Calculated properties

formula	symmetry	method	result
K2Tl3Cl5	C2/m	r²SCAN+rVV10	unit-cell volume (20 atoms) 618.4 Å³; volume per atom 30.92 Å³
BaAl2SnO6	R32	MACE-MPA-0+D3(BJ) (machine-learned potential)	conventional cell volume (hexagonal axes, 30 atoms) 340.8 Å³; volume per atom 11.36 Å³
clinohedrite (CaZnSiO₄·H₂O)	-	r²SCAN+rVV10	conventional cell volume 422.4 Å³; number of atoms in the cell 40
ZnNiVO(PO4)2	Pnma	r²SCAN+U	unit cell volume (56 atoms) 634.5 Å³
monoclinic Mn1 O8 P2 Ra1	C2/m	r²SCAN+U	unit cell volume (24 atoms) 324.0 Å³; volume per atom 13.50 Å³
orthorhombic Hg1 Mg1 Te3 Zn1	Imm2	GGA-PBEsol	cell volume (12 atoms) 382.9 Å³
monoclinic Cd1 K2 Si1 Te4	C2	r²SCAN+rVV10	unit cell volume 573.8 Å³; number of atoms in the cell 16
tetragonal Al5 Pt1 Sc1	P4/mmm	r²SCAN	unit cell volume (7 atoms) 120.1 Å³
double perovskite La₂CoMnO₆	P2₁/c	PET-OMat-S (machine-learned potential)	volume of the conventional unit cell (20 atoms) 244.0 Å³; volume per atom 12.20 Å³
orthorhombic As2 U1	Pnma	GGA-PBEsol	unit cell volume 247.7 Å³; number of atoms in the cell 12; volume per atom 20.64 Å³
orthorhombic In1 Rb2 Sb2 Sr1	Ibam	r²SCAN+rVV10	cell volume V 962.9 Å³; number of atoms in the cell 24
LaC2IO6	C2/c	r²SCAN	cell volume (Z = 4) 606.8 Å³